Computed values

Formula & Symmetry & Theory & E$_{inv}$ (G0W0, negative for inverted bands) [eV] & G₀W₀ margin of the topological class [eV] & Lasting inversion energy from one-shot GW [eV] \\
\hline
SrGe$_{2}$ & P$\bar{3}$m1, #164 & G₀W₀@HSE06 with spin-orbit coupling & -1.58 & 1.20 & -1.20 \\